Simulation summary

Q: What does the study of doping limits (r2SCAN, against HSE06's band edges) give for Ga2 In1 N1 O3 (space group Ima2)?
A: The E_CBM − E_pin for n-type doping is -0.67 eV and the p-type doping limit relative to the valence band maximum is 2.43 eV.